Computed values

At the hybrid DFT (HSE06) level, ordered Mg2Sn0.25Ge0.75 [Pm-3m] (remark: doubtful: it includes the strain energy of another functional's geometry) shows a mixing energy relative to Mg2Ge and Mg2Sn in the Fm-3m structure of 14.73 meV/atom.